Computed values

orthorhombic InCdAgSe3(110) surface (C222_1, #20) was studied in r2SCAN meta-GGA (remark: on (110), next to Cd and Se), where its dissociative adsorption barrier of gas-phase H2 (r2SCAN) equals 1.388 eV, its DFT-r2SCAN reaction barrier for H2 dissociation from the adsorbed molecular precursor equals 1.44 eV, its r2SCAN transition-state energy for H2 dissociation equals 1.39 eV and its r2SCAN energy of H2 fragments coadsorbed on neighboring sites equals 1.22 eV.